Calculated properties

* Ga1 N2 Y3 (P63/mmc): DFT (r2SCAN) field gradient Vzz (Ga) -20.5 ×10²¹ V/m², field gradient's asymmetry (Ga) 0.00, quadrupole coupling size (Ga) 84.8 MHz, highest NQR line (Ga) 42.4 MHz, field gradient Vzz (N) 0.21 ×10²¹ V/m², field gradient's asymmetry (N) 0.00
* K4Pu3TiSe8 (R-3m): r2SCAN+rVV10 field gradient Vzz (Ti) -7.50 ×10²¹ V/m², field gradient's asymmetry (Ti) 0.00, quadrupole coupling size (Ti) 44.8 MHz, highest NQR line (Ti) 9.60 MHz
* Ba1 Br2 Eu1 I2 (P2/c): r2SCAN+rVV10 field gradient Vzz (Br) -4.14 ×10²¹ V/m², field gradient's asymmetry (Br) 0.58, quadrupole coupling size (Br) 30.9 MHz, highest NQR line (Br) 16.3 MHz
* Cu1 Ge3 Y1 (P2/m): DFT (r2SCAN) field gradient Vzz (Y) 1.49 ×10²¹ V/m², field gradient's asymmetry (Y) 0.25, field gradient Vzz (Cu) 1.47 ×10²¹ V/m², field gradient's asymmetry (Cu) 0.56, quadrupole coupling size (Cu) 7.81 MHz, highest NQR line (Cu) 4.11 MHz
* P1 Sn3 Ti5 (P63/mcm): DFT (r2SCAN) field gradient Vzz (Sn) -14.2 ×10²¹ V/m², field gradient's asymmetry (Sn) 0.75, field gradient Vzz (P) 4.41 ×10²¹ V/m², field gradient's asymmetry (P) 0.00
* Sc4HfAl3 (P4/mmm): DFT (r2SCAN) field gradient Vzz (Hf) 11.8 ×10²¹ V/m², field gradient's asymmetry (Hf) 0.00, quadrupole coupling size (Hf) 961 MHz, highest NQR line (Hf) 206 MHz
* Sc2Ru2Si2C (C2/m): DFT (r2SCAN) field gradient Vzz (Sc) -0.67 ×10²¹ V/m², field gradient's asymmetry (Sc) 0.95, quadrupole coupling size (Sc) 3.56 MHz, highest NQR line (Sc) 0.690 MHz, field gradient Vzz (Ru) 1.80 ×10²¹ V/m², field gradient's asymmetry (Ru) 0.90
* RbYCuSe3 (P21/m): r2SCAN+rVV10 field gradient Vzz (Cu) -5.18 ×10²¹ V/m², field gradient's asymmetry (Cu) 0.47, quadrupole coupling size (Cu) 27.5 MHz, highest NQR line (Cu) 14.3 MHz
* Ca1 Sn6 Ta6 (P6/mmm): DFT (r2SCAN) field gradient Vzz (Ca) -1.18 ×10²¹ V/m², field gradient's asymmetry (Ca) 0.00, quadrupole coupling size (Ca) 1.16 MHz, highest NQR line (Ca) 0.249 MHz, field gradient Vzz (Ta) 31.2 ×10²¹ V/m², field gradient's asymmetry (Ta) 0.97
* LaAg2 (P6/mmm): DFT (r2SCAN) field gradient Vzz (La) 5.98 ×10²¹ V/m², field gradient's asymmetry (La) 0.00, quadrupole coupling size (La) 29.8 MHz, highest NQR line (La) 6.38 MHz, field gradient Vzz (Ag) 10.8 ×10²¹ V/m², field gradient's asymmetry (Ag) 0.00
* Ce1 P6 Sr3 Th2 (C2/m): r2SCAN+rVV10 field gradient Vzz (Ce) 4.57 ×10²¹ V/m², field gradient's asymmetry (Ce) 0.04, field gradient Vzz (Th) 9.85 ×10²¹ V/m², field gradient's asymmetry (Th) 0.00, quadrupole coupling size (Th) 741 MHz, highest NQR line (Th) 222 MHz
* Rh3 Ru3 Ta2 (Pmmm): DFT (r2SCAN) field gradient Vzz (Ta) -1.08 ×10²¹ V/m², field gradient's asymmetry (Ta) 0.97, quadrupole coupling size (Ta) 83.1 MHz, highest NQR line (Ta) 16.0 MHz